{"compound": "V2ReIr", "space_group": "Fm-3m", "system": "no spin", "method": "r2SCAN", "bulk modulus [GPa]": 297}
{"compound": "BaGdTh2As4", "space_group": "R-3m", "method": "r2SCAN+rVV10", "bulk modulus [GPa]": 77}
{"compound": "hexagonal PtSn", "system": "4 GPa", "method": "PBEsol", "bulk modulus [GPa]": 168}
{"compound": "zinc-blende InP", "method": "PBEsol", "bulk modulus [GPa]": 67, "lab value": "bulk modulus = 71 GPa (cubic)"}
{"compound": "ThNF", "space_group": "F-43m", "method": "r2SCAN", "bulk modulus [GPa]": 171}
{"compound": "CsCl-type ScAg", "method": "PBE", "bulk modulus [GPa]": 81}
{"compound": "Li2PtIrTe4", "space_group": "P-3m1", "method": "r2SCAN", "bulk modulus [GPa]": 47}
{"compound": "Cs4UO5", "space_group": "I4/m", "method": "r2SCAN+rVV10", "bulk modulus [GPa]": 21}
{"compound": "Tl3TmTe6", "space_group": "Cm", "method": "r2SCAN+rVV10", "bulk modulus [GPa]": 31}
{"compound": "HfTiH4", "space_group": "P4/mmm", "method": "PET-OMAD-S (machine-learned potential)", "remark": "doubtful: it relaxed to a cell whose proportions differ from the given one's by over 8%", "bulk modulus [GPa]": 143}
{"compound": "MgZn2O3", "space_group": "P3m1", "system": "+0.5% uniaxial strain along [0001]", "method": "PBEsol", "bulk modulus [GPa]": 136}
{"compound": "SrAs2O6", "space_group": "P-31m", "method": "PBEsol", "bulk modulus [GPa]": 120}